Computed values

Within r2SCAN+rVV10, a-SnO₂–ZnO (79 mol% SnO₂, 21 mol% ZnO) (remark: a learned potential made the glass) is found to have a phonon contribution to the entropy at room temperature of 2.44 k_B per atom and an energy of zero-point motion of 67.1 meV/atom.